Simulation summary

crystal  space group  method  result
N2 Ti1 V2 W1  Imm2, orthorhombic  DFT (r2SCAN)  volume of the conventional unit cell 137.3 Å³; number of atoms in the cell 12
Cu2 Ni1 Rh1  Pmm2, orthorhombic  PET-OMat-S (machine-learned potential)  volume of the conventional unit cell (Z = 1) 49.00 Å³
Bi1 O4 V1  P4/nbm, tetragonal  PET-OMAD-S (machine-learned potential)  volume of the conventional unit cell (Z = 2) 149.7 Å³; volume per atom 12.47 Å³
Ge1 Sn9  R3m, rhombohedral  GFN1-xTB (tight binding)  volume of the conventional unit cell (hexagonal axes, 30 atoms) 993.7 Å³
Ag2 Y1  I4/mmm, tetragonal  MACE-MPA-0 (machine-learned potential)  volume of the conventional unit cell (Z = 2) 130.8 Å³; volume per atom 21.80 Å³
TaPtGe  P21/m  MACE-MPA-0 (machine-learned potential)  volume of the conventional unit cell (Z = 2) 100.5 Å³; volume per atom 16.76 Å³
Cs1 Ir1 Te2  P3̄m1, trigonal  DFT-PBEsol  volume of the conventional unit cell 120.9 Å³; number of formula units Z 1
δ′-Ti2N  I41/amd  CHGNet 0.3.0 (machine-learned potential)  volume of the conventional unit cell 149.7 Å³; number of atoms in the cell 12